Computed values

NbMoS4 [Amm2] by GFN1-xTB (tight binding) (remark: doubtful: it relaxed to a cell whose proportions differ from the given one's by over 8%) -> electronic DOS in a window of about ±0.2 eV centered on the Fermi energy 0.798 states/eV per atom
hexagonal Ni7Sn [P-6m2] by BLYP -> electronic DOS in a window of about ±0.2 eV centered on the Fermi energy 1.535 states/eV per atom, electron spin polarization in an energy window around EF -62.05 %, max. atomic spin moment ms 0.557 μ_B
tetragonal YPd2Sn2 [P4/nmm], (100) slab, 6.6 Å film by rev-vdW-DF2 -> electronic DOS in a window of about ±0.2 eV centered on the Fermi energy 0.664 states/eV per atom
B2 PdAl [Pm-3m] by DFT-LDA -> electronic DOS in a window of about ±0.2 eV centered on the Fermi energy 0.309 states/eV per atom, Fermi-surface average of vF 10.57 10⁵ m/s
tetragonal Ca2Au3As4 [P4mm] by DFT-LDA -> electronic DOS in a window of about ±0.2 eV centered on the Fermi energy 0.435 states/eV per atom
cubic ZrNi4Sb [F-43m] by HSE03 -> electronic DOS in a window of about ±0.2 eV centered on the Fermi energy 0.133 states/eV per atom, electron spin polarization in an energy window around EF -2.17 %, max. atomic spin moment ms 0.459 μ_B
tetragonal DySnO [P4/nmm] by HSE06 hybrid DFT (remark: not the ground state) -> electronic DOS in a window of about ±0.2 eV centered on the Fermi energy 0.166 states/eV per atom, electron spin polarization in an energy window around EF -2.15 %, max. atomic spin moment ms 4.934 μ_B
hexagonal Sc3Ru3Ge2Si [P-62m] by WC -> electronic DOS in a window of about ±0.2 eV centered on the Fermi energy 0.305 states/eV per atom
tetragonal MgHfGa2 [P4/mmm] by MS2 -> electronic DOS in a window of about ±0.2 eV centered on the Fermi energy 0.340 states/eV per atom, Fermi-surface average of vF 7.262 10⁵ m/s
orthorhombic TiVGe2 [Pmm2], +3% biaxial strain in the (100) plane, other dimensions held by GGA-PBEsol -> electronic DOS in a window of about ±0.2 eV centered on the Fermi energy 0.666 states/eV per atom, Fermi-surface average of vF 3.956 10⁵ m/s, strain energy 26.49 meV per atom, average in-plane normal stress (+ tensile, − compressive) 9.181 GPa
tetragonal AgZr3 [I4/mmm] by GGA-PBEsol -> electronic DOS in a window of about ±0.2 eV centered on the Fermi energy 1.120 states/eV per atom, Fermi-surface average of vF 2.884 10⁵ m/s, directionally averaged resistivity–mean free path product 11.79 10⁻¹⁶ Ω m², in-plane ρ0 × λ (⊥ c) 11.67 10⁻¹⁶ Ω m², c-axis resistivity–mean free path product 12.03 10⁻¹⁶ Ω m²
tetragonal Nb7Sn [I4/mmm], -1.2% biaxial strain in the (110) plane by GGA-PBEsol -> electronic DOS in a window of about ±0.2 eV centered on the Fermi energy 1.154 states/eV per atom, strain energy 3.547 meV per atom, average in-plane normal stress (+ tensile, − compressive) -2.495 GPa
ZrTiTe6 [Pm] by optB88-vdW -> electronic DOS in a window of about ±0.2 eV centered on the Fermi energy 0.330 states/eV per atom
orthorhombic CSi4 [Imm2], +3% biaxial strain in the (001) plane by GFN1-xTB (tight binding) (remark: doubtful: the k-mesh, or the interpolation on it, may be too coarse) -> electronic DOS in a window of about ±0.2 eV centered on the Fermi energy 0.042 states/eV per atom
RuAl [P4mm], on the lattice of AgAl by mBEEF (remark: doubtful: a control may not isolate what it is meant to, or may not be quite as described) -> electronic DOS in a window of about ±0.2 eV centered on the Fermi energy 0.746 states/eV per atom
cubic Ti3SiC [Pm-3m], on the lattice of Ti3GaC by rSCAN -> electronic DOS in a window of about ±0.2 eV centered on the Fermi energy 0.993 states/eV per atom
RhPdO2 [R-3m], -2% uniaxial strain along [11-20] by rev-vdW-DF2 -> electronic DOS in a window of about ±0.2 eV centered on the Fermi energy 0.172 states/eV per atom, Fermi-surface average of vF 5.123 10⁵ m/s
tetragonal Cr2Mn3Al [P4/mmm], at 20 GPa by rSCAN -> electronic DOS in a window of about ±0.2 eV centered on the Fermi energy 0.504 states/eV per atom
cubic MgHfNiCu [F-43m], (110) slab, 4.4 Å film by SG4 -> electronic DOS in a window of about ±0.2 eV centered on the Fermi energy 0.863 states/eV per atom
1T-VS2 [P-3m1], at 1.5 GPa by HSE06+D3(BJ) -> electronic DOS in a window of about ±0.2 eV centered on the Fermi energy 0.455 states/eV per atom
cubic AsCu3 [Pm-3m], at 3 GPa by HSE06 hybrid DFT -> electronic DOS in a window of about ±0.2 eV centered on the Fermi energy 0.238 states/eV per atom
WSnS4 [Cm] by rVV10 -> electronic DOS in a window of about ±0.2 eV centered on the Fermi energy 0.342 states/eV per atom
SrScZn2Ga2 [P-3m1], on the lattice of SrYZn2Ga2 by DFT-LDA -> electronic DOS in a window of about ±0.2 eV centered on the Fermi energy 0.425 states/eV per atom
TaNbN [P-3m1], (10-10) surface, 10.7 Å film by HSE06 hybrid DFT -> electronic DOS in a window of about ±0.2 eV centered on the Fermi energy 0.504 states/eV per atom
orthorhombic ordered CaMgAu2Al0.5Ga0.5 [C222], -1.5% biaxial strain in the (010) plane by r2SCAN meta-GGA (remark: doubtful) -> electronic DOS in a window of about ±0.2 eV centered on the Fermi energy 0.394 states/eV per atom
orthorhombic Cu2HgGeSe2Te2 [Fmm2], -1.6% biaxial strain in the (010) plane by GGA-PBEsol -> electronic DOS in a window of about ±0.2 eV centered on the Fermi energy 0.077 states/eV per atom, strain energy 4.062 meV per atom, average in-plane normal stress (+ tensile, − compressive) -1.638 GPa
α-elemental tin [Fd-3m], +2.25% shear strain between [110] and [001] by WC -> electronic DOS in a window of about ±0.2 eV centered on the Fermi energy 0.083 states/eV per atom
monoclinic LiLaAu2Zn2 [C2/m] by HISS -> electronic DOS in a window of about ±0.2 eV centered on the Fermi energy 0.445 states/eV per atom
cubic NbNiSn [F-43m], at 1.5 GPa by DFT-LDA -> electronic DOS in a window of about ±0.2 eV centered on the Fermi energy 1.209 states/eV per atom, Fermi-surface average of vF 2.340 10⁵ m/s
Ir6Al2B, thin film exposing the (111) face, about 9 Å thick (on the ordered crystal's own axes), with In for the outermost Al by DFT-LDA -> electronic DOS in a window of about ±0.2 eV centered on the Fermi energy 0.872 states/eV per atom
trigonal Mg2YAs2 [P-3m1] by M06-SX -> electronic DOS in a window of about ±0.2 eV centered on the Fermi energy 0.242 states/eV per atom
AgPdSn [F-43m], on the lattice of AgAuSn by rSCAN -> electronic DOS in a window of about ±0.2 eV centered on the Fermi energy 0.454 states/eV per atom, Fermi-surface average of vF 9.769 10⁵ m/s